Task: estimate the SevenNet-0 (machine-learned potential) result for tetragonal MnGaSi in I4/mmm.
Answer: unit cell volume 163.3 Å³ and number of formula units Z 4

Q: What does r2SCAN+rVV10 give for MgIn2S4 in C2/m?
A: The volume of the unit cell (Z = 2) is 296.7 Å³.